DFT results

formula	space group	functional	result
NiBN2	P-6m2	rev-vdW-DF2	unit cell volume 45.06 Å³; number of formula units Z 1
alpha-Hg	R-3m	r2SCAN+rVV10	unit cell volume (hexagonal axes, 3 atoms) 74.73 Å³
AgAlSnSe4	I-4	r2SCAN	unit cell volume (Z = 2) 384.3 Å³; volume per atom 27.45 Å³
Pr4GeSbTe2	P2/m	r2SCAN+rVV10	unit cell volume (8 atoms) 255.7 Å³
YAlCO	P6<sub>3</sub>mc	MS-B86bl	unit cell volume (Z = 2) 108.5 Å³; volume per atom 13.56 Å³
orthorhombic CdP<sub>2</sub>	-	HSE06	unit cell volume (12 atoms) 281.8 Å³; volume per atom 23.48 Å³
simple cubic As	-	optB86b-vdW	unit cell volume (1 atom) 20.28 Å³
ScNbAl<sub>4</sub>	F-43m	r2SCAN	unit cell volume (24 atoms) 401.0 Å³
NiAl2	Fm-3m	HISS	unit cell volume 177.7 Å³; number of formula units Z 4
AlAgCu<sub>2</sub>	P2/m	PET-OMat-S (machine-learned potential)	unit cell volume (Z = 1) 56.57 Å³; volume per atom 14.14 Å³
LaFe<sub>2</sub>Si<sub>2</sub>	I4/mmm	TM	unit cell volume (Z = 2) 157.7 Å³; volume per atom 15.77 Å³
MgCuAl	Imma	HISS	unit cell volume 190.5 Å³; number of atoms in the cell 12; volume per atom 15.88 Å³
Ga<sub>2</sub>Ti<sub>5</sub>N<sub>3</sub>	R-3m	r2SCAN	unit cell volume (hexagonal axes) 366.3 Å³; number of formula units Z 3
RbPtNp<sub>2</sub>S<sub>4</sub>	Cmcm	r2SCAN	unit cell volume 787.2 Å³; number of atoms in the cell 32
PdPtGeSi	Pm	PBEsol	unit cell volume (8 atoms) 123.0 Å³
A15 V<sub>3</sub>Pd	Pm-3n	LDA	unit cell volume 104.2 Å³; number of atoms in the cell 8
NbW<sub>3</sub>Mo<sub>2</sub>	P4/mmm	PET-OMat-S (machine-learned potential)	unit cell volume (Z = 1) 98.09 Å³
YHfC2	R-3m	PBEsol	unit cell volume (hexagonal axes) 166.1 Å³; number of formula units Z 3
Cs<sub>2</sub>Cd<sub>3</sub>Te<sub>4</sub>	Ibam	revTPSS	unit cell volume 1397 Å³; number of atoms in the cell 36; volume per atom 38.81 Å³
CoFe	Imma	PET-OMat-S (machine-learned potential)	unit cell volume 91.36 Å³; number of atoms in the cell 8
BaSrSnS<sub>4</sub>	P2<sub>1</sub>/m	PET-MAD-S 1.6 (machine-learned potential)	unit cell volume (14 atoms) 401.0 Å³
La<sub>3</sub>AtO<sub>7</sub>	Cmcm	r2SCAN	unit cell volume 718.5 Å³; number of formula units Z 4
LaMnFeO<sub>5</sub>	Pbam	r2SCAN+U	unit cell volume 385.6 Å³; number of atoms in the cell 32
Pb<sub>2</sub>HgSTe<sub>2</sub>	Imm2	PBEsol	unit cell volume 343.9 Å³; number of atoms in the cell 12